DFT results

Crystal & Symmetry & Theory & Nearest-neighbour bond length d(V–Cl) [angstrom] & Nearest-neighbour bond length d(Ag–Cl) [angstrom] & Nearest-neighbour bond length d(K–Cl) [angstrom] \\
\hline
K2AgVCl6 & I4/m & r²SCAN+U+rVV10 & 2.37 & 2.64 & 3.17 \\